Computed values

DFT (r2SCAN) run on Fe3Al2 in R-3m, rhombohedral finished: formation energy = -0.10 eV/atom
hybrid DFT (HSE06) run on A15 V3Au in Pm-3n, cubic (remark: doubtful: it includes the strain energy of another functional's geometry) finished: formation energy = -0.04 eV/atom
DFT (r2SCAN) run on NiAu2Sn2 in I4_1/amd, tetragonal finished: formation energy = -0.05 eV/atom
DFT (r2SCAN) run on La2NiGa7 in P-4m2, tetragonal finished: formation energy = -0.59 eV/atom
optB88-vdW run on CuSn4 in P3_121, trigonal (remark: doubtful: it includes the strain energy of another functional's geometry) finished: formation energy = 0.11 eV/atom
DFT (r2SCAN) run on Zr3Pd4Bi4 in P-43m, cubic finished: formation energy = -0.57 eV/atom
r2SCAN+rVV10 run on InSnSb in P6_3mc, hexagonal finished: formation energy = -0.01 eV/atom
r2SCAN+rVV10 run on PbSe0.743Po0.257 in Fm-3m, random alloy finished: formation energy = -0.56 eV/atom
DFT (r2SCAN) run on Sr2CoN2 in C2/m, monoclinic finished: formation energy = -0.64 eV/atom
rev-vdW-DF2 run on HfZrS3Te in P3m1, trigonal finished: formation energy = -1.48 eV/atom
DFT (r2SCAN) run on Ir4Ru5Ni in P4/mmm, tetragonal finished: formation energy = 0.02 eV/atom
DFT (r2SCAN) run on Y3Pt2Ga9 in Immm finished: formation energy = -0.76 eV/atom